Computed values

| Crystal | Symmetry | Theory | Result |
|---|---|---|---|
| Cr$_3$GeN | Cmcm | DFT (r2SCAN) | Cr 3d contribution to N(E$_F$) in states per eV per Cr atom 0.79; Ge 4s contribution to N(E$_F$) in states per eV per Ge atom 0.041; Ge 4p contribution to N(E$_F$) in states per eV per Ge atom 0.33; N 2p contribution to N(E$_F$) in states per eV per N atom 0.13 |
| La$_4$Sb$_3$Se | P2/c | r²SCAN+rVV10 | La 5d contribution to N(E$_F$) in states per eV per La atom 0.45; La 4f contribution to N(E$_F$) in states per eV per La atom 0.070; Sb 5s contribution to N(E$_F$) in states per eV per Sb atom 0.002; Sb 5p contribution to N(E$_F$) in states per eV per Sb atom 0.079; Se 4p contribution to N(E$_F$) in states per eV per Se atom 0.041 |
| B$_2$CrTa$_2$ | P4/mbm | DFT (r2SCAN) | Ta 5d contribution to N(E$_F$) in states per eV per Ta atom 0.18; Cr 3d contribution to N(E$_F$) in states per eV per Cr atom 0.81; B 2p contribution to N(E$_F$) in states per eV per B atom 0.071 |
| AlC$_4$Ti$_6$ | Cmcm | DFT (r2SCAN) | Ti 3d contribution to N(E$_F$) in states per eV per Ti atom 0.64; Al 3p contribution to N(E$_F$) in states per eV per Al atom 0.17; C 2p contribution to N(E$_F$) in states per eV per C atom 0.077 |
| InY$_2$ | P6$_3$/mmc | DFT (r2SCAN) | Y 4d contribution to N(E$_F$) in states per eV per Y atom 1.06; In 5s contribution to N(E$_F$) in states per eV per In atom 0.008; In 5p contribution to N(E$_F$) in states per eV per In atom 0.20 |
| BaBi$_2$MgZn | P3m1 | r²SCAN+rVV10 | Ba 5d contribution to N(E$_F$) in states per eV per Ba atom 0.001; Zn 3d contribution to N(E$_F$) in states per eV per Zn atom 0.00; Bi 6s contribution to N(E$_F$) in states per eV per Bi atom 0.00; Bi 6p contribution to N(E$_F$) in states per eV per Bi atom 0.012 |
| Pt$_2$Sb$_3$Sn | Pm | DFT (r2SCAN) | Pt 5d contribution to N(E$_F$) in states per eV per Pt atom 0.082; Sn 5s contribution to N(E$_F$) in states per eV per Sn atom 0.024; Sn 5p contribution to N(E$_F$) in states per eV per Sn atom 0.23; Sb 5s contribution to N(E$_F$) in states per eV per Sb atom 0.021; Sb 5p contribution to N(E$_F$) in states per eV per Sb atom 0.26 |
| GaIn$_6$Sn$_2$ | C2/m | DFT (r2SCAN) | In 5s contribution to N(E$_F$) in states per eV per In atom 0.11; In 5p contribution to N(E$_F$) in states per eV per In atom 0.25; Ga 4s contribution to N(E$_F$) in states per eV per Ga atom 0.12; Ga 4p contribution to N(E$_F$) in states per eV per Ga atom 0.25; Sn 5s contribution to N(E$_F$) in states per eV per Sn atom 0.070; Sn 5p contribution to N(E$_F$) in states per eV per Sn atom 0.36 |
| NiPd$_2$Sc$_5$ | Pbam | DFT (r2SCAN) | Sc 3d contribution to N(E$_F$) in states per eV per Sc atom 0.87; Ni 3d contribution to N(E$_F$) in states per eV per Ni atom 0.32; Pd 4d contribution to N(E$_F$) in states per eV per Pd atom 0.16 |
| HoCo2B2 | I4/mmm | DFT (r2SCAN) | Ho 5d contribution to N(E$_F$) in states per eV per Ho atom 0.31; Co 3d contribution to N(E$_F$) in states per eV per Co atom 0.35; B 2p contribution to N(E$_F$) in states per eV per B atom 0.15 |
| BiInMg | F$\bar{4}$3m | r²SCAN+rVV10 | In 5s contribution to N(E$_F$) in states per eV per In atom 0.004; In 5p contribution to N(E$_F$) in states per eV per In atom 0.028; Bi 6s contribution to N(E$_F$) in states per eV per Bi atom 0.004; Bi 6p contribution to N(E$_F$) in states per eV per Bi atom 0.009 |
| RhPt2Ag | R-3m | DFT (r2SCAN) | Rh 4d contribution to N(E$_F$) in states per eV per Rh atom 1.94; Pt 5d contribution to N(E$_F$) in states per eV per Pt atom 1.05; Ag 4d contribution to N(E$_F$) in states per eV per Ag atom 0.092 |
| Ta4BP | P4/mcc | DFT (r2SCAN) | Ta 5d contribution to N(E$_F$) in states per eV per Ta atom 0.42; B 2p contribution to N(E$_F$) in states per eV per B atom 0.065; P 3p contribution to N(E$_F$) in states per eV per P atom 0.068 |
| paramontroseite vanadium(IV) oxide | - | r²SCAN+U | V 3d contribution to N(E$_F$) in states per eV per V atom 0.15; O 2p contribution to N(E$_F$) in states per eV per O atom 0.030 |
| Ag$_5$Al$_6$Ca$_3$ | Pmmn | DFT (r2SCAN) | Ca 3d contribution to N(E$_F$) in states per eV per Ca atom 0.41; Ag 4d contribution to N(E$_F$) in states per eV per Ag atom 0.058; Al 3p contribution to N(E$_F$) in states per eV per Al atom 0.45 |
| ordered TiIn$_{0.75}$Al$_{0.25}$ | P4/mmm | DFT (r2SCAN) | Ti 3d contribution to N(E$_F$) in states per eV per Ti atom 1.03; In 5s contribution to N(E$_F$) in states per eV per In atom 0.010; In 5p contribution to N(E$_F$) in states per eV per In atom 0.14; Al 3p contribution to N(E$_F$) in states per eV per Al atom 0.13 |
| MnPdZn2 | Fm-3m | DFT (r2SCAN) | Mn 3d contribution to N(E$_F$) in states per eV per Mn atom 0.42; Pd 4d contribution to N(E$_F$) in states per eV per Pd atom 0.15; Zn 3d contribution to N(E$_F$) in states per eV per Zn atom 0.007 |
| Ba$_2$Sn$_2$Zn | C2/m | DFT (r2SCAN) | Ba 5d contribution to N(E$_F$) in states per eV per Ba atom 0.053; Zn 3d contribution to N(E$_F$) in states per eV per Zn atom 0.001; Sn 5s contribution to N(E$_F$) in states per eV per Sn atom 0.006; Sn 5p contribution to N(E$_F$) in states per eV per Sn atom 0.041 |
| As$_4$Mg$_2$Ra$_3$ | C2/m | r²SCAN+rVV10 | Ra 6d contribution to N(E$_F$) in states per eV per Ra atom 0.036; As 4s contribution to N(E$_F$) in states per eV per As atom 0.004; As 4p contribution to N(E$_F$) in states per eV per As atom 0.062 |
| FeRu3O6 | Cmmm | r²SCAN+U | Fe 3d contribution to N(E$_F$) in states per eV per Fe atom 0.010; Ru 4d contribution to N(E$_F$) in states per eV per Ru atom 0.92; O 2p contribution to N(E$_F$) in states per eV per O atom 0.097 |
| CuNi$_2$Pt | Cmmm | DFT (r2SCAN) | Ni 3d contribution to N(E$_F$) in states per eV per Ni atom 1.13; Pt 5d contribution to N(E$_F$) in states per eV per Pt atom 0.54; Cu 3d contribution to N(E$_F$) in states per eV per Cu atom 0.24 |
| Ga$_2$Li$_2$MgPd$_2$Zn | P$\bar{4}$m2 | DFT (r2SCAN) | Pd 4d contribution to N(E$_F$) in states per eV per Pd atom 0.19; Zn 3d contribution to N(E$_F$) in states per eV per Zn atom 0.010; Ga 4s contribution to N(E$_F$) in states per eV per Ga atom 0.062; Ga 4p contribution to N(E$_F$) in states per eV per Ga atom 0.61 |
| BaGePd | P2$_1$3 | DFT (r2SCAN) | Ba 5d contribution to N(E$_F$) in states per eV per Ba atom 0.21; Pd 4d contribution to N(E$_F$) in states per eV per Pd atom 0.11; Ge 4s contribution to N(E$_F$) in states per eV per Ge atom 0.013; Ge 4p contribution to N(E$_F$) in states per eV per Ge atom 0.29 |
| CoNi3Cu | R3m | DFT (r2SCAN) | Co 3d contribution to N(E$_F$) in states per eV per Co atom 0.91; Ni 3d contribution to N(E$_F$) in states per eV per Ni atom 0.96; Cu 3d contribution to N(E$_F$) in states per eV per Cu atom 0.15 |